mBEEF predicts that HfRu6Sn [P4/mmm, #123] has a volume of the unit cell of 118.2 Å³ and a number of atoms in the cell of 8.